Calculated properties

compound & symmetry & case & method & remark & K$_{0}$ [GPa] & experimental value \\
\hline
FeGa$_{2}$Se$_{4}$ & P$\bar{4}$2m, tetragonal & - & r2SCAN+rVV10 & - & 50 & - \\
hexagonal niobium diboride & - & external pressure of 8 GPa & DFT (PBEsol) & - & 335 & - \\
CoCuSi$_{4}$ & R$\bar{3}$m, rhombohedral & - & SevenNet-0 (machine-learned potential) & doubtful: it relaxed to a cell whose proportions differ from the given one's by over 8% & 139 & - \\
EuCuSi & P6$_{3}$/mmc, hexagonal & - & DFT (r2SCAN) & - & 70 & - \\
Li$_{4}$Mo$_{3}$O$_{11}$ & C2, monoclinic & - & DFT (r2SCAN) & - & 17 & - \\
MnFeNi$_{6}$ & P4/mmm, tetragonal & - & MEAM (force field) & - & 180 & - \\
K$_{2}$Li$_{2}$TeS & Imma, orthorhombic & - & DFT (LDA) & - & 27 & - \\
CsCaH$_{3}$ (caesium calcium hydride) & Pm$\bar{3}$m, cubic & - & DFT (PBEsol) & - & 25 & - \\
CdHgSeTe & P3m1, trigonal & - & Stillinger-Weber (force field) & - & 47 & - \\
WMoIrCu & Pmm2, orthorhombic & - & PET-OMat-S (machine-learned potential) & - & 257 & - \\
LiIrAl$_{2}$ & Fm$\bar{3}$m, cubic & - & DFT (PBEsol) & - & 146 & - \\
NiPdTe & Pnma, orthorhombic & - & DFT (r2SCAN) & - & 129 & - \\
PtCu$_{3}$ & Pm$\bar{3}$m, cubic & external pressure of 1.5 GPa & PET-OMAD-S (machine-learned potential) & - & 190 & - \\
KYS$_{2}$ & R$\bar{3}$m, rhombohedral & -0.75% (0001) biaxial strain & DFT (PBEsol) & - & 49 & - \\
B$_{3}$P$_{2}$N & Imm2, orthorhombic & - & DFT (PBEsol) & - & 207 & - \\
Al$_2$GaInS$_6$ & No. 146 & - & PET-OMat-S (machine-learned potential) & - & 84 & - \\
Ta$_{4}$Ni$_{4}$GeSi$_{3}$ & Pm, monoclinic & - & DFT (r2SCAN) & - & 232 & - \\
AgCuSn2 & P-3m1 & - & PET-OMat-S (machine-learned potential) & - & 59 & - \\
RbBr (rubidium bromide) & Fm$\bar{3}$m, cubic & at the lattice parameters of RbI & DFT (PBEsol) & - & 4 & unstrained RbBr (rocksalt, Fm-3m): bulk modulus 13 GPa (293 K) \\
HfZrCN & P4/mmm & - & DFT (r2SCAN) & - & 257 & - \\
W$_{2}$IrB$_{6}$ & C2/m, monoclinic & non-spin-polarized & DFT (r2SCAN) & - & 310 & - \\
TiRu$_{2}$Cu & P4/mmm, tetragonal & - & DFT (PBEsol) & - & 239 & - \\
TiMo$_{3}$ & P2/m, monoclinic & - & DFT (r2SCAN) & - & 227 & - \\
La$_{2}$Be$_{3}$N$_{2}$ & Cmmm, orthorhombic & - & DFT (r2SCAN) & - & 94 & - \\